First-principles data

formula & symmetry & case & functional & result \\
\hline
Cu$_{2}$ZrP$_{2}$ & #164 & +1.5% strain applied along the [0001] axis & LDA & lowest optical phonon at the zone centre (negative if imaginary) 112.2 cm⁻¹ \\
ordered CdS$_{0.2}$Se$_{0.8}$ & #119 & - & Stillinger-Weber (force field) & lowest optical phonon at the zone centre (negative if imaginary) 55.79 cm⁻¹ \\
SrOBr & #12 & P = 3 GPa & r2SCAN+D3(BJ) & lowest optical phonon at the zone centre (negative if imaginary) 83.53 cm⁻¹ \\
In$_{2}$GaP$_{2}$Sb & #8 & - & PET-OMat-S (machine-learned potential) & lowest optical phonon at the zone centre (negative if imaginary) 50.14 cm⁻¹; mean lattice thermal conductivity at 300 K 11.89 W/(m K); mean lattice thermal conductivity at 300 K with a single isotope of each element 12.01 W/(m K) \\
SrGeSn$_{2}$O$_{6}$ & #44 & - & SevenNet-0+D3(BJ) (machine-learned potential) & lowest optical phonon at the zone centre (negative if imaginary) 63.42 cm⁻¹ \\
scheelite-type zirconium orthogermanate & - & ε$_{biax}$ = -0.8% in the (100) plane & HSE06 & lowest optical phonon at the zone centre (negative if imaginary) 171.9 cm⁻¹ \\
In$_{3}$B$_{4}$N$_{6}$As & #160 & - & PET-MAD-S 1.6 (machine-learned potential) & lowest optical phonon at the zone centre (negative if imaginary) -61.27 cm⁻¹ \\
CrB-type ScGa & - & - & PET-OMat-S (machine-learned potential) & lowest optical phonon at the zone centre (negative if imaginary) 99.72 cm⁻¹ \\